Calculated properties

| Formula | Space group | Functional | Reflectivity at 450 nm [%] | Reflectivity at 550 nm [%] | Reflectivity at 633 nm [%] | Reflectivity at 650 nm [%] |
|---|---|---|---|---|---|---|
| Sc-Zr-Pd compound ScZrPd2 | P4/mmm | r²SCAN | 28 | 51 | 68 | 69 |
| Sc6Ge2BiSe3 | C2/m | r²SCAN | 40 | 40 | 43 | 44 |
| lanthanum zinc gallium germanide (La2Zn3GaGe4) | P-4m2 | r²SCAN | 60 | 62 | 61 | 61 |
| Y-Pd-In compound Y3Pd4In7 | C2/m | r²SCAN | 48 | 61 | 66 | 66 |
| Ca3Zn2Sb4 | C2/m | r2SCAN+rVV10 | 46 | 39 | 44 | 44 |
| ErCu2Ge2 | I4/mmm | r²SCAN | 48 | 48 | 52 | 53 |
| Sr-Ni-Al compound Sr3Ni2Al7 | R-3m | r²SCAN | 50 | 50 | 53 | 53 |
| Sc-Hf-Ni-Sn compound ScHfNi2Sn2 | P3m1 | r²SCAN | 44 | 47 | 52 | 52 |